DFT results

CsCl-type ZrCo was studied in r2SCAN, for the best-conducting or the mean polarisation (remark: above a zero of ε1 at 1.28 eV that is too damped to count), where its energy of the lowest plasmon for the best-conducting or the mean polarisation equals 14.19 eV.

Within r2SCAN, for the best-conducting or the mean polarisation, Fe$_5$Co$_3$ (#229) (remark: above a zero of ε1 at 2.05 eV that is too damped to count) is found to have an energy of the lowest plasmon for the best-conducting or the mean polarisation of 6.96 eV.

Within r2SCAN, for the best-conducting or the mean polarisation, β-pyrochlore CsW$_2$O$_6$ (remark: above a zero of ε1 at 0.50 eV that is too damped to count) is found to have an energy of the lowest plasmon for the best-conducting or the mean polarisation of 5.68 eV.

Within r2SCAN, for the best-conducting or the mean polarisation, FeCo3Si8 (Pm-3m) (remark: above a zero of ε1 at 2.09 eV that is too damped to count) is found to have an energy of the lowest plasmon for the best-conducting or the mean polarisation of 20.98 eV.

Within r2SCAN, for the best-conducting or the mean polarisation, ZrTa$_2$C (#65) (remark: above a zero of ε1 at 1.60 eV that is too damped to count) is found to have an energy of the lowest plasmon for the best-conducting or the mean polarisation of 19.23 eV.

YRhGe2 (Cmcm) was studied in r2SCAN, for the best-conducting or the mean polarisation (remark: above a zero of ε1 at 3.11 eV that is too damped to count), where its energy of the lowest plasmon for the best-conducting or the mean polarisation equals 16.50 eV.

Si$_2$Te$_3$ (#194) was studied in r2SCAN, for the best-conducting or the mean polarisation (remark: above a zero of ε1 at 0.98 eV that is too damped to count), where its energy of the lowest plasmon for the best-conducting or the mean polarisation equals 17.67 eV.

TbMn$_4$Al$_8$ (#139) was studied in r2SCAN, for the best-conducting or the mean polarisation (remark: above a zero of ε1 at 0.52 eV that is too damped to count), where its energy of the lowest plasmon for the best-conducting or the mean polarisation equals 17.00 eV.

Within r2SCAN+rVV10, for the best-conducting or the mean polarisation, Y3MgAl2 (P-3m1) (remark: above a zero of ε1 at 0.68 eV that is too damped to count) is found to have an energy of the lowest plasmon for the best-conducting or the mean polarisation of 12.93 eV.

Hf$_2$NbMn$_3$ (#38) was studied in r2SCAN, for the best-conducting or the mean polarisation (remark: above a zero of ε1 at 0.49 eV that is too damped to count), where its energy of the lowest plasmon for the best-conducting or the mean polarisation equals 17.98 eV.

Y6IrSe5 (C2/m) was studied in r2SCAN+rVV10, for the best-conducting or the mean polarisation (remark: above a zero of ε1 at 0.69 eV that is too damped to count), where its energy of the lowest plasmon for the best-conducting or the mean polarisation equals 16.43 eV.

Within r2SCAN, for the best-conducting or the mean polarisation, CaY$_3$Te$_4$ (#221) is found to have an energy of the lowest plasmon for the best-conducting or the mean polarisation of 2.04 eV.

Within r2SCAN, for the best-conducting or the mean polarisation, Tm$_2$Au$_2$Sn (#136) (remark: above a zero of ε1 at 6.23 eV that is too damped to count) is found to have an energy of the lowest plasmon for the best-conducting or the mean polarisation of 14.53 eV.